formula & symmetry & case & method & remark & result \\
\hline
MgMnCrS4 & C2/c, monoclinic & - & r2SCAN & - & average Bader charge of Mg 1.67 e; average Bader charge of Mn 1.37 e; average Bader charge of Cr 1.45 e; average Bader charge of S -1.12 e \\
VMoRu & P4/nmm, tetragonal & - & PET-OMat-S (machine-learned potential) & - & formation energy from the elements -0.10 eV/atom \\
InAl2 & P-3m1, trigonal & - & r2SCAN & - & min. optical phonon freq. at Γ (imag. as negative) 44.78 cm⁻¹ \\
Ba2Sn2Ge & C2/m & - & HSE06 & - & calculated bandgap energy 0.00 eV \\
ScV2O6 & Cm & - & r2SCAN+U & the magnetic order is undecided & maximum magnetic moment on an individual atom 0.69 μB; magnetization 0.10 T; ferromagnetic stabilization energy relative to the lowest competing magnetic order 0.0 meV per magnetic atom \\
Sn3Si5 & Pm, monoclinic & neutral Si vacancy defect (VSi) (site 5 of 5), 32-atom cell & r2SCAN & - & avg. 1NN radial relaxation around the defect (+ outward, − inward) -0.590 angstrom; maximum atomic displacement in the host lattice 2.247 angstrom \\
Zn5Al2S8 & I-4m2, tetragonal & CB electrons & r2SCAN with spin–orbit coupling & - & thermopower at 300 K for a doping level of 1e+18 cm⁻³ -311 uV/K; thermopower at 300 K for a doping level of 1e+19 cm⁻³ -134 uV/K; thermopower at 300 K for a doping level of 1e+20 cm⁻³ -38 uV/K \\
BiMg2VO6 & Cmcm, orthorhombic & neutral O vacancy defect (Va_O), site 8e at 0.17 0 0, O-rich & r2SCAN & - & formation energy before relaxation 5.00 eV; change in total magnetic moment 0.0 μB \\
Zr2Ni4GaAl & P-3m1, trigonal & - & r2SCAN & - & volume per atom 14.4 Å³/atom \\
Ru4Rh5 & I4/mmm & - & r2SCAN & - & density ρ 12.43 g/cm^3; energy relative to competing phases 24 meV atom⁻¹; cohesive energy Ec 5.80 eV/atom; total DOS at the Fermi energy 0.90 per eV per atom \\
C7H8N4Te & P2_1, monoclinic & -2% biaxial strain in the (010) plane & HSE06+D3 & - & lattice constant a 4.447 angstrom; unit cell dimension b 5.825 angstrom; unit cell dimension c 17.11 angstrom; density ρ 2.067 g/cm^3; nearest-neighbor distance averaged over all atoms 1.207 angstrom; d_min(C–first shell) 1.080 angstrom \\
K3SnSe3 & P21/c & - & r2SCAN+rVV10 & - & 46 component of the elastic stiffness tensor in Voigt notation 0.9 GPa \\
Eu4OCl6 & P6_3mc, hexagonal & - & r2SCAN+rVV10 shifted to the HSE06 gap & - & direct optical absorption onset E_onset at 1 μm⁻¹ 3.44 eV; calculated excess of the optical onset over the energy gap 0.18 eV; direct optical absorption onset E_onset at 10 μm⁻¹ 3.63 eV; α_direct at λ = 589 nm 0.00 per μm; ideal PCE at 0.5 μm absorber thickness (direct transitions only) 1.5 % \\
TaBSe & R-3m & - & r2SCAN & - & formation energy from the elements -0.87 eV/atom \\
BaPt & P6_3/mmc, hexagonal & (10-10) face & r2SCAN+rVV10 & - & WF 1.98 eV \\
RbLiHfS3 & Cmcm & Co on Hf's site & r2SCAN with HSE06 band edges & - & (-/2-) charge transition level above the VBM 1.24 eV; (-/2-) charge transition level below the CBM 1.27 eV; (2-/3-) charge transition level above the VBM 2.42 eV; (2-/3-) charge transition level below the CBM 0.10 eV \\
CrRu3 & Imm2, orthorhombic & - & r2SCAN with spin–orbit coupling & - & magnetocrystalline anisotropy coefficient 0.43 MJ/m³; MCA energy 0.14 meV per magnetic atom \\
Sb2S3 (antimony trisulfide) & C2/m, monoclinic & Sb self-interstitial (Sb_i), in the growth that favours it most & r2SCAN+rVV10 with HSE06 band edges & further charges may be stable & formation energy in the +3 charge state with the Fermi level at the valence band maximum -1.28 eV; formation energy in the +1 charge state with the Fermi level at the valence band maximum 0.73 eV \\
Ca2CoRh2Ir2B4 & Fmmm, orthorhombic & - & r2SCAN & - & mean interband ε″ (800–2500 nm) 19 \\
Zr5AgBi3 & P6_3/mcm, hexagonal & - & r2SCAN & - & N(EF) with SOC 0.47 per eV per atom \\
BaCuCrSe3 & Cmcm & - & HSE06 & - & calculated bandgap energy 0.24 eV \\
Ba4Os3O12 & R-3m & double counting: following, bands: r2scan, kelvin: 600 & r2SCAN+DMFT at 600 K & - & minimum of the magnetic-ion character at the VBM and at the CBM (DMFT, 0 if gapless or if the gap is set by a wide band) 0.00 % \\
Cu2Al2TeS3 & C2, monoclinic & (001) face, S termination above Al, from the bulk band edges & r2SCAN & - & VBM depth below vacuum 5.72 eV \\
PtSc6S4 & Cmcm, orthorhombic & - & r2SCAN & - & N(EF) with SOC 0.45 per eV per atom; E_coh (SOC) 5.54 eV/atom \\
glassy GeO2 & - & Re atom occupying a Ge site (ReGe), mean over sites & HSE06 & this method missed its lab check; a learned potential made the glass & vertical charge transition level above the VBM, charge +2 to +1 3.44 eV; energy separation from the vertical +2 → +1 level up to the conduction band edge 1.79 eV; vertical charge transition level above the VBM, charge +1 to +2 0.54 eV; energy separation from the vertical +1 → +2 level up to the conduction band edge 4.68 eV; vertical charge transition level above the VBM, charge +1 to 0 4.96 eV; energy separation from the vertical +1 → 0 level up to the conduction band edge 0.27 eV \\
Ca2Pd3GaGe4 & P-4m2 & - & r2SCAN & - & Poisson's ratio 0.39; density ρ 6.68 g/cm^3; bulk modulus of elasticity 89.7 GPa \\
BaGe(AsO4)2 & C2/m & - & r2SCAN & - & calculated bandgap energy 3.86 eV \\
Ag2SiF6 & C2/m & - & r2SCAN & - & high-frequency dielectric constant ε∞ 2.42; lattice contribution to the permittivity ε_latt 4.15; real part of the refractive index 1.55; Δn 0.026; normal-incidence reflectance below the band gap 0.047; optical polarizability 8.93 Å³ per formula unit \\
ZnNi(CN)4 (zinc tetracyanonickelate) & P4_2/mcm, tetragonal & - & r2SCAN & - & density of states effective mass for electrons 4.1 mₑ; effective conduction band density of states (300 K) 2.1e+20 cm^-3; energy separation between the two lowest conduction bands 0.00 eV; valence-band density-of-states effective mass 23 mₑ; effective density of states for holes at T = 300 K 2.7e+21 cm^-3; energy separation between the two highest valence bands 0.00 eV \\
CrPSe3S & C2/m, monoclinic & at 300 K & r2SCAN+rVV10 & - & κ_lat (a axis) 7.0 W/(m K); b-direction phonon thermal conductivity kph 4.7 W/(m K); lattice part of the thermal conductivity along c 1.1 W/(m K) \\
Ag2HgGeTe2Se2 & C2, monoclinic & Ga in an interstitial position (Ga_i) & a hydrogen-like model (on r2SCAN+rVV10's band mass) & a hydrogen-like estimate & donor ionisation energy (EC − ED) 0.01 eV \\
Ba2Cu2ZrS5 & C2/m & holes & r2SCAN with spin–orbit coupling & The undoped crystal's own electrons and holes change the coefficient by 10 μV/K or more up to 10¹⁹ per cm³ at 600 K and up to 10²⁰ at 900 K, and the second set's often at heavier doping and lower temperature too. Those values, of which some even have their sign reversed, hang on the gap, and on giving electrons and holes the same relaxation time. r2SCAN usually makes a gap too narrow. HSE06 gives these bands a gap of 0.95 eV & thermopower at 900 K for a doping level of 1e+18 cm⁻³ -58 uV/K; thermopower at 900 K for a doping level of 1e+19 cm⁻³ 9 uV/K; thermopower at 900 K for a doping level of 1e+20 cm⁻³ 253 uV/K; thermopower at 900 K for a doping level of 1e+21 cm⁻³ 146 uV/K \\